Calculated properties

According to r²SCAN-D4, SiGeO₄ with the CAN topology at 342 K and 6 bar (100% Cl₂) has a heat of adsorption of 35.1 kJ/mol.